Simulation summary

r2SCAN+rVV10 run on CsNpSeS in P-3m1 finished: energy above hull = 2 meV/atom, cohesive energy = 4.73 eV/atom, density = 6.22 g/cm³, formation energy with spin-orbit coupling = -1.782 eV/atom
r2SCAN run on ScNbSb in I4/mmm finished: field gradient Vzz (Sc) = -2.58 ×10²¹ V/m², field gradient's asymmetry (Sc) = 0.00, quadrupole coupling size (Sc) = 13.7 MHz, highest NQR line (Sc) = 2.94 MHz, field gradient Vzz (Nb) = -8.51 ×10²¹ V/m², field gradient's asymmetry (Nb) = 0.20
r2SCAN+U+rVV10 run on Cs3K3MnCl8 in R-3m, no. 166 finished: magnetisation = 0.11 T
r2SCAN run on Ni4InSb12 in Im-3, no. 204 finished: permittivity at 633 nm (ε1) = 2.9, permittivity at 633 nm (ε2) = 28
r2SCAN+rVV10 with HSE06 band edges run on KNaTe in Pnma, no. 62, Mg substitutional on Na (MgNa) (remark: further charges may be stable) finished: unpaired electrons (charge +1) = 0.00, unpaired electrons (charge 0) = 1
HSE06 run on Al11O15N in P1, no. 1, O interstitial (O_{i}) finished: transition level above valence band (0/-1) = 3.23 eV, transition level below conduction band (0/-1) = 2.73 eV, transition level above valence band (-1/-2) = 3.89 eV, transition level below conduction band (-1/-2) = 2.06 eV
r2SCAN+rVV10 shifted to the HSE06 gap run on C8H8BF2LiN2O4 in P21/m finished: refractive index at 589 nm (at 53° from c) = 1.46, refractive index at 589 nm (along b) = 1.55, refractive index at 589 nm (at 28° from a) = 1.68
HSE06 run on CdInGaO4 in Cm, no. 8, H substitutional on O (HO) (next to 2 Cd, 1 Ga and 1 In), 1 of 16 replaced finished: calculated widest gap near the Fermi level = 2.117 eV, calculated gap between filled and empty levels = 0.000 eV
r2SCAN run on CoGa4Al in I4/mcm finished: bulk modulus = 101 GPa
rMS-RPBEl run on IrRu3 in Pm-3m finished: volume = 13.6 Å³/atom
r2SCAN+U run on (010)-oriented β-BaV2(P2O7)2 surface, top layer half a layer of Ba, then O, from the bulk band edges finished: surface electron affinity = 3.29 eV
r2SCAN+rVV10 run on Y4Sb2PS in P2/m, no. 10 finished: width of hyperbolic range = 0.00 eV, mean interband ε2 from 800 to 2500 nm = 3.3
SevenNet-l3i5 (machine-learned potential) run on MgAu2SnTe4 in I-4 finished: bulk modulus = 44 GPa
r2SCAN run on EuY3V4O16 in C222, no. 21, 151Eu Mössbauer spectrum finished: isomer shift against EuF3 (Eu) = 1.8 mm/s
r2SCAN run on AgZn3F8 in Cm, no. 8 finished: other spins edge below the valence band top = 0.02 eV, other spins edge above the conduction band bottom = 3.40 eV
r2SCAN+rVV10 run on ZnInGaTe4 in I-4, at 300 K finished: frequency below which heat is carried in 100 nm grains (50%) = 36 cm-1, frequency below which heat is carried in 100 nm grains (90%) = 66 cm-1
r2SCAN+rVV10 run on AgC4O2Br2 in P21/c, no. 14 finished: hole density of states mass = 4.1 m_e, effective density of valence states at 300 K = 2.1e+20 per cm³, distance to the next valence band = 0.00 eV
r2SCAN+U run on ZnFeSiO4 in Cmcm, no. 63 finished: energy above hull = 33 meV/atom, density = 4.73 g/cm³
r2SCAN run on Mn4N3 in P4/mmm finished: largest atomic moment = 3.38 μB, magnetisation = 0.09 T, size of the spin polarisation at Fermi level = 26 %, lead of parallel spins over the best other order = -211 meV per magnetic atom
r2SCAN run on BaCr4S7 in P21/c, no. 14 finished: net moment = 0.00 μB/atom
r2SCAN with HSE06 band edges run on MgGeTeO6 in P-31c, no. 163, Sb substitutional on Te (SbTe) (remark: further charges may be stable) finished: unpaired electrons (charge 0) = 1, unpaired electrons (charge -1) = 0.00
r2SCAN run on LiAsF6·3H2O in P63mc finished: refractive indices for light polarised (across c) = 1.427, refractive indices for light polarised (along c) = 1.403
r2SCAN run on Cs5Bi2 in Ibam, no. 72 finished: volume = 56.5 Å³/atom
HSE06 run on CuMnRuO6 in P-31c finished: calculated least direct gap = 0.30 eV